At the r²SCAN+rVV10 level, La3SbPN [P21/m, monoclinic] shows an interband ε_2 at 0.5 eV of 3.1, an interband ε_2 at 0.75 eV of 2.7, an interband ε_2 at 1 eV of 3.0, an interband ε_2 at 1.25 eV of 3.4, an interband ε_2 at 1.5 eV of 6.1 and an interband ε_2 at 2 eV of 7.7.
At the DFT (r2SCAN) level, ZrNb2 [I4/mmm, tetragonal] shows an interband ε_2 at 3 eV of 16 and an interband ε_2 at 5 eV of 14.
According to DFT (r2SCAN), TiCrIrAl [F-43m, cubic] has an interband ε_2 at 0.5 eV of 30, an interband ε_2 at 0.75 eV of 12, an interband ε_2 at 1 eV of 8.6, an interband ε_2 at 1.25 eV of 9.0, an interband ε_2 at 1.5 eV of 20 and an interband ε_2 at 2 eV of 27.
According to DFT (r2SCAN), Ca2Mg3Rh [R-3m, rhombohedral] has an interband ε_2 at 0.5 eV of 57, an interband ε_2 at 0.75 eV of 55, an interband ε_2 at 1 eV of 41, an interband ε_2 at 1.25 eV of 27, an interband ε_2 at 1.5 eV of 21 and an interband ε_2 at 2 eV of 15.
According to DFT (r2SCAN), BaCuAl6 [P4/mmm, tetragonal] has an interband ε_2 at 3 eV of 24 and an interband ε_2 at 5 eV of 3.9.
According to r²SCAN+rVV10, ordered NbSe1.5S0.5 [P3m1, trigonal] has an interband ε_2 at 3 eV of 9.3 and an interband ε_2 at 5 eV of 11.
At the DFT (r2SCAN) level, Ba2Pt3CuGe4 [P-4m2, tetragonal] shows an interband ε_2 at 3 eV of 6.7 and an interband ε_2 at 5 eV of 7.2.
According to DFT (r2SCAN), HfGa2 [I41/amd] has an interband ε_2 at 3 eV of 20 and an interband ε_2 at 5 eV of 11.
At the DFT (r2SCAN) level, Ba2Ag3Au4In [P-4m2, tetragonal] shows an interband ε_2 at 0.5 eV of 34, an interband ε_2 at 0.75 eV of 28, an interband ε_2 at 1 eV of 40, an interband ε_2 at 1.25 eV of 28, an interband ε_2 at 1.5 eV of 21 and an interband ε_2 at 2 eV of 16.
According to DFT (r2SCAN), LaMgPdCu [R3m, rhombohedral] has an interband ε_2 at 0.5 eV of 43, an interband ε_2 at 0.75 eV of 30, an interband ε_2 at 1 eV of 27, an interband ε_2 at 1.25 eV of 23, an interband ε_2 at 1.5 eV of 17 and an interband ε_2 at 2 eV of 11.
At the r²SCAN+rVV10 level, Sr6Au2Ga [Fmmm, orthorhombic] shows an interband ε_2 at 3 eV of 3.0 and an interband ε_2 at 5 eV of 3.7.
According to DFT (r2SCAN), HfAgAu2 [Fm-3m, cubic] has an interband ε_2 at 3 eV of 7.0 and an interband ε_2 at 5 eV of 10.
According to DFT (r2SCAN), HfNi6Ga [P4/mmm, tetragonal] has an interband ε_2 at 0.5 eV of 22, an interband ε_2 at 0.75 eV of 35, an interband ε_2 at 1 eV of 43, an interband ε_2 at 1.25 eV of 47, an interband ε_2 at 1.5 eV of 45 and an interband ε_2 at 2 eV of 33.
At the DFT (r2SCAN) level, SrPd2As2 [I4/mmm] shows an interband ε_2 at 3 eV of 9.8 and an interband ε_2 at 5 eV of 5.5.
According to DFT (r2SCAN), Y4AlN3 [P63/mmc] has an interband ε_2 at 3 eV of 5.7 and an interband ε_2 at 5 eV of 5.2.
According to DFT (r2SCAN), Zr5Fe4Rh [P4/mmm, tetragonal] has an interband ε_2 at 0.5 eV of 78, an interband ε_2 at 0.75 eV of 30, an interband ε_2 at 1 eV of 27, an interband ε_2 at 1.25 eV of 26, an interband ε_2 at 1.5 eV of 24 and an interband ε_2 at 2 eV of 19.
At the DFT (r2SCAN) level, ScIr4B4 [P42/nmc, tetragonal] shows an interband ε_2 at 3 eV of 16 and an interband ε_2 at 5 eV of 10.
At the DFT (r2SCAN) level, ZrTa [P4/nmm] shows an interband ε_2 at 0.5 eV of 101, an interband ε_2 at 0.75 eV of 70, an interband ε_2 at 1 eV of 46, an interband ε_2 at 1.25 eV of 28, an interband ε_2 at 1.5 eV of 27 and an interband ε_2 at 2 eV of 13.
At the DFT (r2SCAN) level, MoGe [P213] shows an interband ε_2 at 3 eV of 21 and an interband ε_2 at 5 eV of 13.
At the DFT (r2SCAN) level, TiVSi [Pnma, orthorhombic] shows an interband ε_2 at 0.5 eV of 58, an interband ε_2 at 0.75 eV of 38, an interband ε_2 at 1 eV of 30, an interband ε_2 at 1.25 eV of 29, an interband ε_2 at 1.5 eV of 26 and an interband ε_2 at 2 eV of 20.
According to r²SCAN+rVV10, Sr6IrPt [Amm2, orthorhombic] has an interband ε_2 at 0.5 eV of 43, an interband ε_2 at 0.75 eV of 31, an interband ε_2 at 1 eV of 25, an interband ε_2 at 1.25 eV of 20, an interband ε_2 at 1.5 eV of 14 and an interband ε_2 at 2 eV of 11.
At the DFT (r2SCAN) level, ordered BaPt2Sn0.5Ge1.5 [P-4m2, tetragonal] shows an interband ε_2 at 0.5 eV of 48, an interband ε_2 at 0.75 eV of 39, an interband ε_2 at 1 eV of 34, an interband ε_2 at 1.25 eV of 24, an interband ε_2 at 1.5 eV of 22 and an interband ε_2 at 2 eV of 15.
At the DFT (r2SCAN) level, Ni4Al [I4/m] shows an interband ε_2 at 0.5 eV of 71, an interband ε_2 at 0.75 eV of 51, an interband ε_2 at 1 eV of 40, an interband ε_2 at 1.25 eV of 38, an interband ε_2 at 1.5 eV of 30 and an interband ε_2 at 2 eV of 19.
At the DFT (r2SCAN) level, Pd3ZnIn3 [R-3m, rhombohedral] shows an interband ε_2 at 0.5 eV of 45, an interband ε_2 at 0.75 eV of 17, an interband ε_2 at 1 eV of 10, an interband ε_2 at 1.25 eV of 8.3, an interband ε_2 at 1.5 eV of 4.8 and an interband ε_2 at 2 eV of 4.3.
According to DFT (r2SCAN), MgNiCuGa [F-43m, cubic] has an interband ε_2 at 0.5 eV of 29, an interband ε_2 at 0.75 eV of 8.1, an interband ε_2 at 1 eV of 4.2, an interband ε_2 at 1.25 eV of 2.7, an interband ε_2 at 1.5 eV of 4.2 and an interband ε_2 at 2 eV of 6.4.
According to DFT (r2SCAN), Mg5RuZn6 [Cmmm, orthorhombic] has an interband ε_2 at 3 eV of 17 and an interband ε_2 at 5 eV of 4.3.
At the DFT (r2SCAN) level, BaYPd4In2 [P-6m2, hexagonal] shows an interband ε_2 at 3 eV of 8.2 and an interband ε_2 at 5 eV of 5.6.
According to DFT (r2SCAN), Zn2Ga6Al3 [R-3m, rhombohedral] has an interband ε_2 at 0.5 eV of 301, an interband ε_2 at 0.75 eV of 143, an interband ε_2 at 1 eV of 91, an interband ε_2 at 1.25 eV of 59, an interband ε_2 at 1.5 eV of 52 and an interband ε_2 at 2 eV of 21.
At the DFT (r2SCAN) level, La2NiGe3 [P6/mmm, hexagonal] shows an interband ε_2 at 0.5 eV of 25, an interband ε_2 at 0.75 eV of 14, an interband ε_2 at 1 eV of 18, an interband ε_2 at 1.25 eV of 21, an interband ε_2 at 1.5 eV of 31 and an interband ε_2 at 2 eV of 20.
At the DFT (r2SCAN) level, CrIrPt2 [P4/mmm, tetragonal] shows an interband ε_2 at 3 eV of 24 and an interband ε_2 at 5 eV of 6.4.
According to r²SCAN+rVV10, LaRhBi2 [C2/c, monoclinic] has an interband ε_2 at 0.5 eV of 48, an interband ε_2 at 0.75 eV of 34, an interband ε_2 at 1 eV of 25, an interband ε_2 at 1.25 eV of 24, an interband ε_2 at 1.5 eV of 23 and an interband ε_2 at 2 eV of 18.
At the DFT (r2SCAN) level, Hf3Ni8Cu [R3m, rhombohedral] shows an interband ε_2 at 0.5 eV of 103, an interband ε_2 at 0.75 eV of 50, an interband ε_2 at 1 eV of 44, an interband ε_2 at 1.25 eV of 49, an interband ε_2 at 1.5 eV of 43 and an interband ε_2 at 2 eV of 24.